Calculated properties

- CsTlHfO3 (C2/m): r2SCAN meta-GGA cell volume V 530.2 Å³, number of atoms in the cell 24, volume per atom 22.09 Å³
- RbCoO2 (I-42d): r2SCAN meta-GGA cell volume V (16 atoms) 253.9 Å³, volume per atom 15.87 Å³
- GaAlP2 (P-4m2): DFT (PBE) unit cell volume (4 atoms) 84.82 Å³
- Ni2Si3 (P-3m1): r2SCAN meta-GGA cell volume (Z = 1) 62.10 Å³, volume per atom 12.42 Å³
- Ba2Be2HfO6 (C2/m): r2SCAN meta-GGA unit-cell volume 293.9 Å³, number of formula units Z 2, volume per atom 13.36 Å³
- wurtzite CdTe (P63mc): HSE06 hybrid DFT unit cell volume (4 atoms) 141.4 Å³, volume per atom 35.35 Å³
- Cd2GeSiP4 (I-4): r2SCAN+rVV10 unit cell volume 346.8 Å³, number of formula units Z 2
- Si2Ge3C (Cm): HSE06 hybrid DFT volume of the unit cell (12 atoms) 208.9 Å³
- TiNiAs (Pnma): r2SCAN meta-GGA unit cell volume (12 atoms) 163.6 Å³
- Zr30In5BBi18 (P-31m): r2SCAN meta-GGA unit cell volume (Z = 1) 1234 Å³, volume per atom 22.85 Å³
- Ge3Mo4Se11 (P3): r2SCAN+D4 unit cell volume (Z = 1) 436.5 Å³, volume per atom 24.25 Å³
- Be2Al (Fd-3m): r2SCAN meta-GGA unit cell volume (24 atoms) 249.1 Å³
- YbI2 (Pnnm): r2SCAN meta-GGA unit-cell volume (Z = 2) 242.1 Å³, volume per atom 40.34 Å³
- HfNi2Cu (I4/mmm): DFT (PBEsol) volume of the conventional unit cell 102.9 Å³, number of atoms in the cell 8
- CdAs2 (I4122): DFT-LDA unit cell volume 287.1 Å³, number of atoms in the cell 12
- CsC5 (C2/c): r2SCAN+rVV10 cell volume (Z = 8) 625.9 Å³, volume per atom 13.04 Å³